Simulation summary

BeHgSe2 in P-4m2, No. 115 / r²SCAN / formation energy: -0.52 eV per atom
InSrB2O6 in R-3, No. 148 / LDA / formation energy: -2.54 eV per atom
ZnAl2GeN4 in Pmn21 / r²SCAN / formation energy: -0.99 eV per atom
Ru3WZr2Si3 in Amm2, No. 38 / MACE-MPA-0 (machine-learned potential) / formation energy: -0.73 eV per atom